Simulation summary

triclinic CsHP2O6 in P-1 by r2SCAN shifted to the HSE06 gap -> refractive index at 589 nm in a direction 42° from the b axis 1.51, refractive index at 589 nm in a direction 17° from the a axis 1.52, refractive index at 589 nm in a direction 48° from the b axis 1.57
rhombohedral S in R-3, (3-1-21) surface by r2SCAN+rVV10 -> surface energy γ 0.2 J/m²
tetragonal SrSm2Al2O7 in I4/mmm, at 600 K by r2SCAN meta-GGA -> upper cut-off frequency enclosing 50% of the integrated spectral thermal conductivity κ(ω) 96 cm-1, upper cut-off frequency enclosing 90% of the integrated spectral thermal conductivity κ(ω) 500 cm-1
orthorhombic Au3Zn in Cmce by r2SCAN meta-GGA -> shortest Au–Zn distance 2.69 Å
orthorhombic Ba3RhAu2 in Pnma by r2SCAN meta-GGA -> free-carrier plasma frequency 1.51 eV, RMS Fermi velocity 2.26 ×10⁵ m/s, ρ_0 × λ 52.3 ×10⁻¹⁶ Ω m², lowest Drude plasma frequency 1.48 eV, largest intraband plasma frequency 1.56 eV, ρ_0λ along the best axis 51.5 ×10⁻¹⁶ Ω m²
monoclinic Mo2(PO4)(P2O7) in C2 by r2SCAN+U -> energy above the convex hull 20 meV atom⁻¹, volumetric mass density 3.54 g/cm^3
Cu2CdGeSe4 in Pc by r2SCAN + spin-orbit coupling (remark: The undoped crystal's own electrons and holes change the coefficient by 10 μV/K or more up to 10¹⁸ per cm³ at 300 K, up to 10¹⁹ at 600 K and up to 10²⁰ at 900 K, and the second set's often at heavier doping and lower temperature too. Those values, of which some even have their sign reversed, hang on the gap, and on giving electrons and holes the same relaxation time. r2SCAN usually makes a gap too narrow. HSE06 gives these bands a gap of 0.85 eV) -> n_i at 300 K 8.5e+16 cm⁻³, n_i at 600 K 1.6e+18 cm⁻³, n_i at 900 K 6.7e+18 cm⁻³
monoclinic CsV3O8 in P21/m by HSE06 hybrid DFT -> calculated E_gap 3.5 eV
tetragonal Ac2CuO4 in I4/mmm by HSE06 hybrid DFT -> calculated minimum direct band gap 3.33 eV, calculated band gap with SOC 3.17 eV
trigonal TiTaCAs in P-3m1 by r2SCAN meta-GGA -> electronic density of states N(E_F) with SO coupling 0.17 per eV per atom
monoclinic Co2Rh3 in C2/m by r2SCAN meta-GGA -> free-carrier plasma frequency 5.30 eV, RMS Fermi velocity 3.52 ×10⁵ m/s, ρ_0 × λ 7.06 ×10⁻¹⁶ Ω m², lowest Drude plasma frequency 4.51 eV, largest intraband plasma frequency 6.26 eV, ρ_0λ along the best axis 5.23 ×10⁻¹⁶ Ω m²
Y4N2Te2S in C2/m, at 300 K by r2SCAN meta-GGA -> κ_L along a in a single 100 nm grain 2.9 W/mK, lattice thermal conductivity along the b axis within a single 100 nm grain 4.2 W/mK, lattice thermal conductivity κ_L of an individual 100 nm crystallite along the c axis 2.5 W/mK